First-principles data

| compound | space group | system | functional | remark | result |
|---|---|---|---|---|---|
| K3Sr2MoO6 | C2/m | - | r2SCAN+U shifted to the HSE06 gap | - | n (λ = 589 nm, E nearly ⊥ ab) 1.97; refractive index at 589 nm for light polarized along b 2.09; index of refraction at 5° to the a-axis for a wavelength of 589 nm 2.18 |
| MgHf4Te8 | R-3m | - | r2SCAN+rVV10 | - | g(EF) 0.38 per eV per atom |
| Sr2Zn3Al4Sn | P-4m2 | - | r²SCAN | - | principal EFG component Vzz at the Sr site 2.64 ×10²¹ V/m²; quadrupole asymmetry parameter for strontium 0.62; magnitude of CQ(Sr) 19.5 MHz; highest pure quadrupole resonance frequency of strontium 3.14 MHz; principal EFG component Vzz at the Sn site -10.4 ×10²¹ V/m²; quadrupole asymmetry parameter for tin 0.00 |
| Ta6VMo5 | Immm | - | r²SCAN | - | first-neighbor distance r(Ta–Mo) 2.76 angstrom; first-neighbor distance r(Ta–V) 2.79 angstrom |
| wurtzite boron monophosphide | - | free carriers (electrons) | HSE06 + spin-orbit coupling | - | maximum S²σ/τ at room temperature 16 ×10¹⁰ W/(m K² s); maximum S²σ/τ at 600 K 58 ×10¹⁰ W/(m K² s); maximum S²σ/τ at 900 K 120 ×10¹⁰ W/(m K² s) |
| RbAg2Br6 | C2/m | - | r2SCAN+rVV10 | - | g(EF) 0.30 per eV per atom |
| VSbO5 | C2/c | - | HISS | - | computed Eg 4.57 eV |
| Y2AgCu3 | P4mm | - | GGA-PBEsol | - | formation enthalpy -0.18 eV atom⁻¹ |
| Sc4AgGa3 | P4/mmm | - | r²SCAN | - | superconducting critical temperature Tc at μ* = 0.10 0.00 K; superconducting critical temperature Tc at μ* = 0.16 0.00 K |
| Zr2Zn2In | Cmmm | - | r²SCAN | - | avg. Bader vol. (Zr) 16.9 Å3; avg. Bader vol. (Zn) 17.6 Å3; avg. Bader vol. (In) 25.2 Å3 |
| (0 1 0)-oriented K2VCl3F surface | Immm | 7.3 Å slab | GGA-PBEsol | not the ground state | highest spin magnetic moment among all atomic sites 2.294 Bohr magnetons |
| TlEr2Cu3S5 | Cmcm | - | r²SCAN | - | wavenumber of the highest-lying longitudinal polar phonon 351 cm^-1 |
| Ca5V3O12 | Pnma | - | r2SCAN+U | - | volume scaling exponent of the magnetic moment 0.13; bulk modulus −V(∂P/∂V) 51.9 GPa |
| Hf2ZrInN | P4/mmm | - | r²SCAN | - | ε2^inter(0.5 eV) 56; ε2^inter(0.75 eV) 39; ε2^inter(1 eV) 32; ε2^inter(1.25 eV) 26; ε2^inter(1.5 eV) 19; ε2^inter(2 eV) 13 |
| SrLa2MgN | P4/mmm | - | r2SCAN+rVV10 | - | worst-axis resistivity scaling figure of merit ρ0 × λ 23.3 ×10⁻¹⁶ Ω m² |
| Ni3Sn4/GaAs(110) stack | - | - | r2SCAN with HSE06 band edges | this method failed its lab check | Schottky barrier to the conduction band 0.78 eV; Schottky barrier to the valence band 0.44 eV |
| strontium zincate | Pnma | - | HSE | - | clamped-ion dielectric permittivity ε(∞) 3.64; RI 1.91; birefringence magnitude 0.048; reflectance R (hν < Eg) 0.098; electronic contribution to the polarizability 6.15 Å³ per formula unit |
| (0 0 1)-oriented Ba2Ti3O8 surface | P4bm | - | r²SCAN | - | surface energy γ 0.83 J/m^2 |
| Ca2BN2Cl | Pnma | - | r²SCAN | - | magnitude of CQ(Cl) 3.41 MHz; highest pure quadrupole resonance frequency of chlorine 1.78 MHz |
| Ca3Ga2Sn2SiO12 | I4_1/acd | temp. 600 K | r²SCAN | - | lattice thermal conductivity κL of an individual 100 nm crystallite along the a axis 2.5 W/m-K; κL along b in a single 100 nm grain 2.5 W/m-K; c-axis lattice thermal conductivity of a single 100 nm grain 3.0 W/m-K |
| Hf4ZnCu | P4/mmm | - | LAK | - | volume 19.8 Å^3/atom |
| Cu5Au2Zn5 | C2/m | - | r²SCAN | - | spectral extent of optical hyperbolicity 0.00 eV; average interband contribution to Im(ε) in the 800–2500 nm range 22 |
| Ca5Ga6O14 | Cmc2_1 | - | r²SCAN | - | energy above the convex hull 2 meV/atom; cohesive energy 5.28 eV atom⁻¹; ρ_calc 4.13 g/cm³ |
| Ba3Pd7Sn2 | R-3m | - | r²SCAN | - | worst-axis resistivity scaling figure of merit ρ0 × λ 33.1 ×10⁻¹⁶ Ω m² |